According to DFT-PBEsol, Co2Ni13 (space group P-1) has a unit cell volume (Z = 1) of 155.7 Å³. At the DFT-PBE level, La3Mn2Co7Ga6 (space group Cmmm) shows a unit cell volume of 577.8 Å³ and a number of atoms in the cell of 36. According to r2SCAN+rVV10, half-Heusler LiMgSb (space group F-43m) has a unit cell volume of 289.1 Å³ and a number of formula units Z of 4. According to DFT-PBEsol, Mg3ZnO4 (space group R-3m) has a unit cell volume (hexagonal axes) of 226.6 Å³ and a number of atoms in the cell of 24. At the PET-OMat-S (machine-learned potential) level, In2Ga2AlAs5 (space group R3m) shows a unit cell volume (hexagonal axes) of 781.9 Å³ and a number of atoms in the cell of 30. According to DFT-r2SCAN, Mg2PbS3 (space group P-3m1) has a unit cell volume (Z = 1) of 122.6 Å³. At the DFT-PBE level, PdAuCu2Sn2 (space group Cmcm) shows a unit cell volume (Z = 4) of 430.6 Å³. According to DFT-HSE06, Rb2KIrBr6 (space group Fm-3m) has a unit cell volume (40 atoms) of 1400 Å³.